[GGA-PBEsol] intermetallic SrCaAuGa in R3m: lowest ω_opt(Γ) (< 0 if imaginary) = 76.61 cm^-1, basal-plane ρe-ph at 300 K = 28.94 μΩ-cm, phonon-limited resistivity along the c axis at 300 K = 54.30 μΩ-cm, electron-phonon coupling strength λ = 0.427, electronic mean free path at T = 300 K = 6.030 nm
[rVV10] In2TeS4 in C2/m: lowest ω_opt(Γ) (< 0 if imaginary) = -43.87 cm^-1